{"formula": "hexagonal RbAuPo", "sg": "P63/mmc", "case": "species: Po, start: crystal", "xc": "r2SCAN", "releasable Po content by mass [%]": 42.5}